Simulation summary

r²SCANh gives C14 YOs2 (space group P63/mmc) a conventional cell volume of 213.2 Å³, a number of formula units Z of 4 and a volume per atom of 17.77 Å³. GGA-PBE gives OsTi2Si (space group F-43m) a unit cell volume (16 atoms) of 232.0 Å³ and a volume per atom of 14.50 Å³. r²SCAN+rVV10 predicts that cesium hexafluorohafnate (Cs2HfF6) (space group P-3m1) has a volume of the unit cell (Z = 1) of 169.0 Å³ and a volume per atom of 18.78 Å³. r²SCAN gives GaAsSe (space group Pbam) a unit cell volume (Z = 8) of 618.2 Å³ and a volume per atom of 25.76 Å³. MS0 gives Al2RbCsS4 (space group C2) a unit cell volume of 490.7 Å³, a number of formula units Z of 2 and a volume per atom of 30.67 Å³. GGA-PBEsol gives Pd6TaSc (space group Cmmm) a unit cell volume of 723.2 Å³, a number of atoms in the cell of 48 and a volume per atom of 15.07 Å³. r²SCAN+rVV10 predicts that Mg10ZnO10(OH)F (space group R-3m) has a unit cell volume (hexagonal axes) of 1319 Å³, a number of formula units Z of 6 and a volume per atom of 9.160 Å³. r²SCAN+rVV10 gives Sr6Cu3P5 (space group P42mc) a volume of the unit cell of 810.3 Å³, a number of atoms in the cell of 28 and a volume per atom of 28.94 Å³.